Simulation summary

* Co7V in P-6m2: r²SCAN unscreened plasma frequency 4.42 eV, RMS Fermi velocity 3.16 ×10⁵ m/s, resistivity–mean free path product (ρλ) 8.98 ×10⁻¹⁶ Ω m², lowest plasma frequency ω_p 3.88 eV, Drude plasma energy (maximum over directions) 5.34 eV, resistivity × MFP along the best axis 5.91 ×10⁻¹⁶ Ω m²
* Au5Ag3Sr4 in Pm: r²SCAN unscreened plasma frequency 4.11 eV, RMS Fermi velocity 7.34 ×10⁵ m/s, resistivity–mean free path product (ρλ) 22.1 ×10⁻¹⁶ Ω m², lowest plasma frequency ω_p 3.65 eV, Drude plasma energy (maximum over directions) 4.70 eV, resistivity × MFP along the best axis 17.4 ×10⁻¹⁶ Ω m²
* RuSb2O6 in P42/mnm: r²SCAN unscreened plasma frequency 1.48 eV, RMS Fermi velocity 1.67 ×10⁵ m/s, resistivity–mean free path product (ρλ) 63.4 ×10⁻¹⁶ Ω m², lowest plasma frequency ω_p 1.37 eV, Drude plasma energy (maximum over directions) 1.54 eV, resistivity × MFP along the best axis 57.1 ×10⁻¹⁶ Ω m²
* AlNi4Mg3 in P4/mmm: r²SCAN unscreened plasma frequency 5.08 eV, RMS Fermi velocity 5.78 ×10⁵ m/s, resistivity–mean free path product (ρλ) 12.1 ×10⁻¹⁶ Ω m², lowest plasma frequency ω_p 4.93 eV, Drude plasma energy (maximum over directions) 5.39 eV, resistivity × MFP along the best axis 11.8 ×10⁻¹⁶ Ω m²